Simulation summary

compound & space group & case & theory & remark & surface IP [eV] \\
\hline
Cs3U2O6(PO4) & C2/c, no. 15 & (111) slab, O-terminated, with 0.5 Cs (out of CsO) and O beneath, from the bulk band edges & r2SCAN & - & 5.6 \\
Nb9O21(PO4) & I-4 & (100) surface, ending in half a plane of O over NbO2, from the bulk band edges & r2SCAN & - & 7.7 \\
CsAgSe4 & P212121, no. 19 & (010) slab, 8.9 Å thick layer & PBEsol+D3(BJ) & doubtful: the cell's symmetry or starting geometry may have kept it from a lower structure & 4.0 \\
Tl9HoTe6 & I4/m, no. 87 & (001) slab & r2SCAN+rVV10 & 4f levels left out & 4.5 \\
Ruddlesden-Popper Sr2TiO4 & I4/mmm, no. 139 & (001) slab, O-terminated, with Sr beneath, from the bulk band edges & r2SCAN & - & 4.1 \\
Ba3CoRu2O9 & Cmcm, no. 63 & (110) slab, terminated by half a plane of Ba2Co2, with O beneath, from the bulk band edges & r2SCAN+U & - & 4.1 \\
AgZn2AlTe4 & I-42m & (001) surface, ending in half a plane of Zn over 2 Te, from the bulk band edges & r2SCAN+rVV10 & - & 5.2 \\
Nd2NCl3 & Pbcn & (110) surface, ending in half a plane of Cl over Cl, from the bulk band edges & r2SCAN & 4f levels left out & 6.3 \\